Task: estimate the GGA-PBEsol result for Fe8SbAs2P (Imm2).
Answer: magnetic moment per atom 1.06 μB/atom